With DFT-PBEsol, we obtain for CdCuP (P63/mmc, hexagonal) (remark: without LO-TO splitting) an ω_max(Γ) of 306 cm-1. With r2SCAN+rVV10, we obtain for Na6BiH2Cl (R3, rhombohedral) a formation energy of -0.69 eV/atom.